We ran DFT (LDA) on intermetallic Ta3Al2 in Cmmm, #65 (compare: mixture) and found that its volume V calculated within the local density approximation (LDA) is 16.28 Å3/atom and its LDA formation energy is -0.223 eV/atom.